Li3YS3 (space group R-3, rhombohedral) | the study of doping limits (r²SCAN+rVV10, against HSE06's band edges) | n-type doping limit below the CBM: 0.38 eV | lowest Fermi level attainable by p-type doping, referenced to the VBM: 1.45 eV